Calculated properties

Within r2SCAN, CaAg11Zn [C2/m] is found to have a ΔE_f of -0.07 eV/atom.
Within r2SCAN, orthorhombic Cl1 H1 I2 K2 O6 [Pca2_1, orthorhombic] is found to have a modulus of elasticity in shear of 15.3 GPa, a modulus of elasticity of 38.3 GPa, a ν of 0.25, a theoretical density of 3.64 g/cm3, an inverse volume compressibility of 24.9 GPa and an elastic anisotropy (universal index) of 0.39.
triclinic P1 S1 Sc1 Se3 [P-1, triclinic] was studied in r²SCAN+rVV10 shifted to the HSE06 gap, where its n(589 nm) at 41° from c equals 2.71, its RI at 589 nm (vibration direction 38° from b) equals 2.88 and its n(589 nm) at 5° from the a axis equals 3.09.
Within r²SCAN+U, RbNp2Cl8 [P-1] is found to have a density of states at the Fermi energy of 0.45 per eV per atom.
tetragonal Hf1 N5 Zr4 [I4/m, tetragonal] was studied in r2SCAN, where its light transmittance τ_v of a 10 nm layer equals 65 %, its width of the hyperbolic frequency range equals 0.00 eV and its mean imaginary dielectric constant ε₂ due to interband transitions at wavelengths of 800 to 2500 nm equals 8.4.
Within r2SCAN, rhombohedral As3 P1 S3 Sc8 [R-3m, rhombohedral] is found to have a modulus of elasticity in shear of 59.5 GPa, a modulus of elasticity of 146 GPa, a ν of 0.22, a theoretical density of 3.94 g/cm3, an inverse volume compressibility of 87.6 GPa and an elastic anisotropy (universal index) of 0.35.
Within r²SCAN with HSE06 band edges, vanadium incorporated on the Be sublattice in tetragonal Be4 Se1 Te3 [P-4m2, tetragonal] (site 2g at 0 0.5 0.61, in the growth that favours it most) is found to have a defect formation energy of the +1 charge state for E_F at the valence band edge of 0.51 eV, a defect formation energy of the 0 charge state for E_F at the valence band edge of 1.18 eV, a defect formation energy of the -1 charge state for E_F at the valence band edge of 3.59 eV and a defect formation energy of the -2 charge state for E_F at the valence band edge of 6.76 eV.
monoclinic Nb3 S3 Se1 [P2_1/m, monoclinic] was studied in r2SCAN, where its theoretical density equals 5.40 g/cm3, its cohesive energy E_c equals 5.62 eV/atom and its density of states at the Fermi level equals 0.431 per eV per atom.
Within r²SCAN+rVV10, 4H-tin disulfide is found to have a maximum directional lattice thermal conductivity at room temperature from the Boltzmann transport equation with r2SCAN of 15.90 W m⁻¹ K⁻¹.
N-type conduction in 6H-perovskite Ba3ZnSb2O9 was studied in r²SCAN + spin-orbit coupling, where its S at carrier concentration 1e+18 cm⁻³ and T = 900 K equals -496 μV K⁻¹, its S at carrier concentration 1e+19 cm⁻³ and T = 900 K equals -301 μV K⁻¹ and its S at carrier concentration 1e+20 cm⁻³ and T = 900 K equals -126 μV K⁻¹.
Within r2SCAN, BaPdPtSn [R3m] is found to have a ρλ product along the least favorable axis of 103 ×10⁻¹⁶ Ω m².
Within r²SCAN+U, monoclinic Ba4 O12 Sr1 U3 [C2, monoclinic] is found to have a conduction-band effective mass at 2° from the a axis of 1.3 m_0, a m_e* along b of 7.5 m_0 and an effective electron mass at 2° to the ab-plane normal of 12 m_0.
Within PBEsol, tetragonal Ir1 Ru2 Ti3 [P4/mmm, tetragonal] is found to have an elastic stiffness c33 of 399.5 GPa, an elastic stiffness c44 of 95.46 GPa, an orientationally averaged unscreened plasma frequency of 4.221 eV, an ab-plane unscreened plasma frequency of 4.582 eV, an intraband plasma frequency ω_p (E ∥ c) of 3.385 eV and a ⟨ρλ⟩ (orientational average) of 12.49 10⁻¹⁶ Ω m².
monoclinic Au2 La2 Ni1 [C2/m, monoclinic] was studied in r2SCAN, where its real part of the relative permittivity at 633 nm equals -4.0 and its imaginary relative permittivity (2nk) at 633 nm equals 17.
the Pd(111)/LaGaO3(120) interface was studied in r²SCAN+rVV10, where its metal–substrate distance equals 1.85 angstrom.
Within r²SCAN+U, monoclinic dilithium tetrachlorocuprate [C2/m, monoclinic] is found to have a net spin moment of 0.00 μ_B/atom.